Compound; Space group; Functional; Smallest unscreened plasma frequency for any polarisation direction [eV]; Largest principal value of the plasma frequency tensor [eV]; Resistivity × mean free path (ρλ) [10⁻¹⁶ Ω m²]; (ρλ)_min (best transport axis) [10⁻¹⁶ Ω m²]; ρ_0λ along the worst transport axis [10⁻¹⁶ Ω m²]; r.m.s. velocity on the Fermi surface [10⁵ m/s]
Hf14Zr2C9; R-3m; r²SCAN; 1.43; 2.39; 30.0; 24.4; 54.9; 2.43